First-principles data

| Formula | Symmetry | System | Functional | Result |
|---|---|---|---|---|
| Sr2Pt4Si3Sb | P-4m2, #115 | - | r2SCAN | shear modulus 36.8 GPa; Young's modulus 100 GPa; Poisson ratio 0.36; density 9.87 g/cm³; hydrostatic bulk modulus 120 GPa; universal anisotropy index 0.62 |
| FeRh3 | I4/mmm | - | r2SCAN | electrons per atom (filled shells, Fe 3d) 6.4; band centre from the Fermi level (filled shells, Fe 3d) -3.67 eV; electrons per atom (filled shells, Rh 4d) 8.3; band centre from the Fermi level (filled shells, Rh 4d) -2.88 eV |
| CrWF6 | R-3, #148 | - | r²SCAN+U | field gradient Vzz (F) 12.3 ×10²¹ V/m²; field gradient's asymmetry (F) 0.29 |
| NiTe2O5 | Pnma, #62 | - | r²SCAN+U | distance to the next valence band of its spin 0.00 eV |
| titanium orthosilicate | I-4m2, #119 | constrained to the TiGeO4 lattice | AM05 | calculated smallest direct gap 2.119 eV |
| rock-salt CaSe | Fm-3m | temperature: 300 | r2SCAN | lattice thermal conductivity in its best direction at 300 K by the Boltzmann equation in r2SCAN 16.30 W/(m K); mean lattice thermal conductivity with one isotope of each element at 300 K by the Boltzmann equation in r2SCAN 18.01 W/(m K); share of the heat-carrying phonons' scattering that is by four-phonon collisions at 300 K by the Boltzmann equation in r2SCAN 13.4 %; free path beyond which half of the heat is carried at 300 K by the Boltzmann equation in r2SCAN 36.9 nm; lattice thermal conductivity along a at 300 K by the Boltzmann equation in r2SCAN 16.30 W/(m K); lattice thermal conductivity along b at 300 K by the Boltzmann equation in r2SCAN 16.30 W/(m K) |
| Ba3Ru2ZnO9 | P-3m1 | neutral Ru vacancy, 30-atom cell | PBEsol+DMFT | largest lasting moment of a d shell in the paramagnet 1.843 μB; largest instantaneous moment of a d shell 2.317 μB |
| Sc2PdZn | Fm-3m, #225 | - | r2SCAN | density of states within about 0.2 eV of the Fermi level 0.592 states/eV per atom; mean Fermi velocity 5.344 10⁵ m/s |